| Compound | Symmetry | System | Theory | Remark | top zone-centre optical mode [cm⁻¹] |
|---|---|---|---|---|---|
| cubic NiPt3 | Pm-3m | on the lattice of TaPt3 | LDA | without LO-TO splitting | 161 |
| tetragonal GaBP2 | P-4m2 | - | optPBE-vdW | without LO-TO splitting | 655 |